Within GGA-PBEsol, Al₂CaBa₂P₄ in C2/m, #12 is found to have a volume of the unit cell (Z = 2) of 436.3 Å³.

ScPd6Sn in P4/mmm was studied in r²SCAN, where its volume of the unit cell (Z = 1) equals 126.8 Å³.

FeCu₂I₄ in I4̄2m, #121 was studied in GGA-PBEsol, where its volume of the unit cell (14 atoms) equals 412.3 Å³ and its volume per atom equals 29.45 Å³.

Within r2SCAN+SOC, RuNb₅ in P4/mmm, #123 is found to have a volume of the unit cell (Z = 1) of 103.2 Å³.

hexagonal VCsCl₃ was studied in r²SCAN (remark: not the ground state), where its volume of the unit cell equals 283.1 Å³ and its number of formula units Z equals 2.

3C-GeC was studied in GGA-PBEsol, where its volume of the unit cell (8 atoms) equals 95.14 Å³.

Within PET-OMat-S (machine-learned potential), GaCu₂Fe in P4/mmm, #123 is found to have a volume of the unit cell of 49.08 Å³, a number of formula units Z of 1 and a volume per atom of 12.27 Å³.

NaCl-type LiH was studied in GGA-PBE, where its volume of the unit cell equals 65.33 Å³, its number of formula units Z equals 4 and its volume per atom equals 8.167 Å³.

LiIrSn2O6 in R3 was studied in HISS, where its volume of the unit cell (hexagonal axes, Z = 3) equals 331.0 Å³.

Within r2SCAN+U, NaLi2Ni(CO3)(PO4) in P21 is found to have a volume of the unit cell (26 atoms) of 269.4 Å³.

RuNiMo in P6̄m2, #187 was studied in SevenNet-0 (machine-learned potential), where its volume of the unit cell (3 atoms) equals 40.47 Å³ and its volume per atom equals 13.49 Å³.

Within BEEF-vdW, Zn₂CuMgSe₄ in I4̄2m, #121 is found to have a volume of the unit cell (Z = 2) of 388.8 Å³.

Within PET-OMAD-S (machine-learned potential), Bi₂Sn₂Ca in R3̄m, #166 is found to have a volume of the unit cell (hexagonal axes) of 473.1 Å³ and a number of formula units Z of 3.

N₂S₅Cl₈O₄ in P1, #1 was studied in r2SCAN+D4, where its volume of the unit cell equals 412.9 Å³ and its number of formula units Z equals 1.

ordered Hg₀.₁₂₅Mg₀.₈₇₅Te in Pm, #6 was studied in RPBE, where its volume of the unit cell equals 582.1 Å³ and its number of atoms in the cell equals 16.

löllingite (FeAs₂) was studied in GGA-PBE, where its volume of the unit cell equals 92.45 Å³ and its number of formula units Z equals 2.

Within OFR2, SnRb₂Se₂O₈ in R3̄m, #166 is found to have a volume of the unit cell (hexagonal axes, Z = 3) of 619.7 Å³.

Within r²SCAN, ZnAgSrBa in Amm2, #38 is found to have a volume of the unit cell of 272.8 Å³ and a number of atoms in the cell of 8.

GeSiO4 in I-4m2 was studied in rigid-ion Morse (force field), where its volume of the unit cell equals 114.9 Å³ and its number of formula units Z equals 2.

AlBi₂O₅ in P1, #1 was studied in r2SCAN+rVV10, where its volume of the unit cell (32 atoms) equals 417.3 Å³.

B5N2P2As in Cm was studied in MACE-MPA-0 (machine-learned potential), where its volume of the unit cell equals 196.5 Å³ and its number of atoms in the cell equals 20.

Within r2SCAN+rVV10, RaCO3 in P21/m is found to have a volume of the unit cell of 166.0 Å³ and a number of formula units Z of 2.

Within revPBE+D3, NdGaO3 in Pnma is found to have a volume of the unit cell (Z = 4) of 235.2 Å³ and a volume per atom of 11.76 Å³.

ReAgCs₂Cl₆ in Fm3̄m, #225 was studied in r²SCAN, where its volume of the unit cell (40 atoms) equals 1096 Å³.

Within HSE, AgBiF4 in P4/mmm is found to have a volume of the unit cell (Z = 1) of 93.15 Å³.

Within r2SCAN+rVV10, Sb₂B₃N₃TeBr in P321, #150 is found to have a volume of the unit cell (Z = 2) of 409.8 Å³.

W₃O₅ in Pnma, #62 was studied in r²SCAN, where its volume of the unit cell (Z = 8) equals 840.3 Å³.

Within GGA-PBEsol, Tl3WO3F3 in R3 is found to have a volume of the unit cell (hexagonal axes, Z = 3) of 547.8 Å³ and a volume per atom of 18.26 Å³.

Within r²SCAN, cubic ZrCaF₆ is found to have a volume of the unit cell (Z = 4) of 621.3 Å³.

SnCdBeSiP₄ in I4̄, #82 was studied in GGA-PBEsol, where its volume of the unit cell equals 326.3 Å³, its number of formula units Z equals 2 and its volume per atom equals 20.39 Å³.

Within LDA, A15 V3Si in Pm-3n is found to have a volume of the unit cell of 97.72 Å³, a number of formula units Z of 2 and a volume per atom of 12.22 Å³.

Within SevenNet-0 (machine-learned potential), RhPd4 in C2/m is found to have a volume of the unit cell of 152.2 Å³ and a number of formula units Z of 2.